| Formula | Space group | Method | Harmonic vibrational heat capacity at 298 K calculated with r2SCAN [J/(mol K)] |
|---|---|---|---|
| ScAlTiO5 | No. 62 | r2SCAN, harmonic, at constant volume | 142.4 |
| LaTaN3 | No. 14 | r2SCAN, harmonic, at constant volume | 96.0 |
| BaGa2As2O7 | No. 155 | r2SCAN, harmonic, at constant volume | 230 |
| CaSc2Au3 | No. 123 | r2SCAN, harmonic, at constant volume | 144.6 |